cubic SrTiO3 [Pm-3m] was studied in PBEsol, where its unit-cell volume (5 atoms) equals 59.13 Å³.

Within HSE06, N6NbZr5 [P4/mmm] is found to have a unit-cell volume (Z = 1) of 139.8 Å³ and a volume per atom of 11.65 Å³.

Within rev-vdW-DF2, PBr3 [P63] is found to have a unit-cell volume of 262.9 Å³ and a number of atoms in the cell of 8.

Within PET-MAD-S 1.6 (machine-learned potential), Ca4ZnCu5Al2 [Amm2] is found to have a unit-cell volume of 440.6 Å³, a number of atoms in the cell of 24 and a volume per atom of 18.36 Å³.

Within RPBE, t-O2Zr is found to have a unit-cell volume of 70.62 Å³ and a number of atoms in the cell of 6.

Within PBEsol, AgCl6Cs2Rh [Fm-3m] is found to have a unit-cell volume of 1007 Å³ and a number of formula units Z of 4.

Nb4Si3 [I-43d] was studied in r2SCAN, where its unit-cell volume equals 456.1 Å³, its number of atoms in the cell equals 28 and its volume per atom equals 16.29 Å³.

Within r2SCAN, Al2O6Se [Pnnm] is found to have a unit-cell volume of 169.0 Å³, a number of atoms in the cell of 18 and a volume per atom of 9.390 Å³.

Ti4C3N [Pm-3m] was studied in AM05, where its unit-cell volume (Z = 1) equals 77.60 Å³.

Hf2Pt2S7Se [Cm] was studied in PBEsol, where its unit-cell volume equals 493.9 Å³ and its number of formula units Z equals 2.

Within r2SCAN+rVV10, Hf2WS3Se3 [P3m1] is found to have a unit-cell volume (Z = 1) of 199.0 Å³.

SrGaIrO5 [C2/c] was studied in r2SCAN, where its unit-cell volume (Z = 4) equals 416.3 Å³.

AsIn3Sb2 [P3m1] was studied in PBEsol, where its unit-cell volume (6 atoms) equals 194.9 Å³ and its volume per atom equals 32.48 Å³.

Within PBE+D3(BJ), InGa3O6 [Cm] is found to have a unit-cell volume of 236.3 Å³, a number of atoms in the cell of 20 and a volume per atom of 11.82 Å³.

Within PBEsol, BrCu2Sb [P3m1] is found to have a unit-cell volume of 85.90 Å³ and a number of atoms in the cell of 4.

Within PBEsol, AlCoCu3 [I4mm] is found to have a unit-cell volume of 117.3 Å³, a number of formula units Z of 2 and a volume per atom of 11.73 Å³.

Within r2SCAN+rVV10, BiBr6Dy [R3] is found to have a unit-cell volume (hexagonal axes, 24 atoms) of 829.0 Å³.

Within r2SCAN+D3(BJ)-ATM, Ti2HfTa2Si5 [R3m] is found to have a unit-cell volume (hexagonal axes) of 508.7 Å³ and a number of atoms in the cell of 30.

Ga2SSe [R3m] was studied in PET-MAD-S 1.6+D3(BJ) (machine-learned potential), where its unit-cell volume (hexagonal axes) equals 273.1 Å³ and its number of formula units Z equals 3.

Within PET-OMat-S (machine-learned potential), ordered TiGa0.5Al0.5 [Cmmm] is found to have a unit-cell volume (8 atoms) of 127.8 Å³.

Within PBEsol, delafossite CuScO2 [R-3m] is found to have a unit-cell volume (hexagonal axes) of 151.3 Å³, a number of atoms in the cell of 12 and a volume per atom of 12.61 Å³.

Within HSEsol, ordered Sr2Sb0.25As0.75 [Amm2] is found to have a unit-cell volume of 793.0 Å³ and a number of atoms in the cell of 24.

Within r2SCAN, CaSiN2 [I-42d] is found to have a unit-cell volume (16 atoms) of 192.3 Å³ and a volume per atom of 12.02 Å³.

MoSi6VZr [P2] was studied in PBEsol, where its unit-cell volume equals 125.8 Å³ and its number of atoms in the cell equals 9.